Simulation summary

## hexagonal intermetallic CaNi2In9 (P6/mmm, #191)
r²SCAN results
E_hull: 71 meV atom⁻¹
cohesive energy: 2.93 eV/atom
DOS at EF: 0.44 per eV per atom
bare Sommerfeld coefficient: 12.4 mJ/(mol K²)
mass per unit volume: 7.08 g/cm3

## tetragonal calcium magnesium phosphide CaMgP (I4/mmm, #139)
r²SCAN results
E_hull: 52 meV atom⁻¹
cohesive energy: 3.38 eV/atom
DOS at EF: 0.09 per eV per atom
bare Sommerfeld coefficient: 0.63 mJ/(mol K²)
mass per unit volume: 2.49 g/cm3

## CaAu2Zn (Pnma)
r²SCAN results
E_hull: 0.0 meV atom⁻¹
cohesive energy: 3.24 eV/atom
DOS at EF: 0.36 per eV per atom
bare Sommerfeld coefficient: 3.40 mJ/(mol K²)
mass per unit volume: 10.25 g/cm3
SOC-corrected formation energy: -0.646 eV/atom

## monoclinic lithium cadmium platinum oxide Li3Cd2PtO6 (C2/m, #12)
r²SCAN results
E_hull: 42 meV atom⁻¹
cohesive energy: 3.85 eV/atom
DOS at EF: 0.35 per eV per atom
bare Sommerfeld coefficient: 10.1 mJ/(mol K²)
mass per unit volume: 6.78 g/cm3
SOC-corrected formation energy: -1.391 eV/atom